crystal  space group  case  theory  remark  result
Tb2SnS5  Pbam  negative charge carriers (e⁻)  HSE06  -  peak thermoelectric power factor per relaxation time at 300 K 3.0 ×10¹⁰ W/(m K² s); peak thermoelectric power factor per relaxation time at 600 K 11 ×10¹⁰ W/(m K² s); peak thermoelectric power factor per relaxation time at 900 K 22 ×10¹⁰ W/(m K² s)
Zr2TiPtN  P4/mmm  -  r2SCAN  -  volume-normalized absorption cross section of a small nanosphere in water (400–700 nm) 17 μm²/μm³; volume-normalized absorption cross section of a small nanosphere in water (700–1350 nm) 5.4 μm²/μm³
LaTaO4(010)  C2/c  top layer 2 O, then La, from the bulk band edges  r2SCAN  -  surface ionization potential (IP) 7.16 eV
ordered Ba0.25Sr0.75CuSb  C2/m  -  PBEsol  -  heat of formation -0.70 eV/atom
vertical Bi2Te2Se/ZrNBr heterostructure of monolayers  -  -  r2SCAN+rVV10  -  interlayer binding energy per unit area 13.09 meV/Å^2; d_int 3.591 Å
Ca4Sb2Te  I-42d  at 600 K  r2SCAN+rVV10  -  size of cubic forces relative to harmonic forces in per cent for classical thermal motion 26; 100 × τ_4ph⁻¹/τ_total⁻¹ for heat-carrying modes 10; coherences' conductivity κC as a percentage of total lattice thermal conductivity 25
La3InO6  Cmc21  La_In center  r2SCAN with HSE06 band edges  further charges may be stable  number of unpaired electrons (q = +1) 1; number of unpaired electrons (q = 0) 0.00; number of unpaired electrons (q = -2) 0.00
CsTaBr6  C2/m  -  LDA  -  computed band gap 1.91 eV
ordered SnAs0.75P0.25  P4/mmm  -  r2SCAN  -  N_5s(EF) of Sn in states/(eV·Sn atom) 0.14; N_5p(EF) of Sn in states/(eV·Sn atom) 0.21; N_4s(EF) of As in states/(eV·As atom) 0.026; N_4p(EF) of As in states/(eV·As atom) 0.26; N_3p(EF) of P in states/(eV·P atom) 0.30
AgGaTeS(010)  Cc  top layer Ag, then Te  r2SCAN+rVV10  -  surface formation energy 0.45 J/m²
Ti6C4P  Cmcm  -  r2SCAN  -  heat of formation -1.08 eV/atom
Co2NiCu  P4mm  -  r2SCAN  -  volume 10.9 Å^3/atom